Computed values

* H1 In1 Te1 in P213, no. 198: r2SCAN magnetic moment 0.00 μB/formula unit
* As2 Mg2 Sr1 in I4/mmm, no. 139: r2SCAN total spin moment 0.00 μB per formula unit
* Fe2 Mn1 Pt1 in Fm-3m, no. 225: revTPSS (remark: another spin order may be lower) magnetic moment 9.59 μB per formula unit
* Se8IBr in P1: r2SCAN+rVV10 total magnetic moment 0.00 μB/formula unit
* Co2 Fe1 Ni1 in P2/m, no. 10: LDA (remark: another spin order may be lower) net moment 6.36 μB/formula unit
* Ca2 O5 Te1 in Pnma, no. 62: r2SCAN total magnetic moment per formula unit 0.00 μB
* LaPdO3 in Pnma: r2SCAN+rVV10 net magnetic moment 0.00 μB per formula unit
* La4 Li1 O8 Pd1 in Cmmm, no. 65: r2SCAN net magnetic moment 0.00 μB/formula unit
* Ge1 Ni5 in Cmmm, no. 65: PBEsol+SOC total magnetic moment per formula unit 0.59 μB
* Co1 S4 Sc1 V1 in Cm, no. 8: r2SCAN+rVV10 total magnetic moment 0.00 μB/formula unit
* Co7 Ge1 in Fm-3m, no. 225: BEEF-vdW total spin moment 10.06 μB/formula unit
* Re1 Se4 Zr1 in Cmmm, no. 65: rMS-RPBEl (remark: another spin order may be lower) magnetic moment per formula unit 1.28 μB
* Cr1 Cs1 P2 S3 Se4 in C2, no. 5: r2SCAN+rVV10 magnetic moment 0.00 μB per formula unit
* In3 Mn3 O12 Sb1 Ti1 in P1, no. 1: r2SCAN+U (remark: the magnetic order is undecided) total magnetic moment per formula unit 0.00 μB
* As3 Si1 Zr2 in P-4m2, no. 115: r2SCAN net magnetic moment per formula unit 0.00 μB
* Ca14 Hg1 O16 Zn1 in P4/mmm, no. 123: HSE06 magnetic moment 0.00 μB/formula unit
* B4 Cr2 Si1 V1 in Pmmm, no. 47: PBE total magnetic moment 0.00 μB per formula unit
* Cr1 O6 Sr2 Ti1 in Fm-3m, no. 225: r2SCAN+U total magnetic moment 0.00 μB/formula unit
* RbSbF6 in Fm-3m: r2SCAN net moment per formula unit 0.00 μB
* Cu4 Pd3 in R-3m, no. 166: r2SCAN net moment per formula unit 0.00 μB
* corundum V2O3 in R-3c: PBEsol+U (remark: other calculations of this phase find no net moment) magnetic moment per formula unit 4.0 μB
* Ir1 Ni1 Ta1 in Imm2, no. 44: r2SCAN magnetic moment 0.00 μB/formula unit
* Cd2 Mg1 Te3 in Cmc21, no. 36: HSE06 magnetic moment 0.00 μB/formula unit
* La3 O9 Y1 in P-1, no. 2: HSE06 total magnetic moment per formula unit 0.00 μB
* ErV2 in P6/mmm: HSE06 (remark: another spin order may be lower) total spin moment 2.98 μB/formula unit
* K1 O9 Si2 V3 in P63/mmc, no. 194: r2SCAN+U total spin moment 0.00 μB per formula unit
* Be1 Cu11 In1 Mg2 Sn5 Te20 in P1, no. 1: r2SCAN+rVV10 total magnetic moment 0.00 μB per formula unit
* Ba(N3)2 in P21/m: HSE06 total spin moment 0.00 μB per formula unit
* molybdenum(IV) oxide in Fm-3m, no. 225: rev-vdW-DF2 magnetic moment 2.00 μB per formula unit
* Hf1 Os4 Sc2 Ti1 in I4/mmm, no. 139: r2SCAN magnetic moment 0.00 μB/formula unit
* vanadium(II) selenide in P63/mmc, no. 194: PBEsol+SOC (remark: not the ground state) net magnetic moment per formula unit 2.58 μB
* Pt10CuNi in Imm2: PBEsol (remark: another spin order may be lower) magnetic moment 2.03 μB/formula unit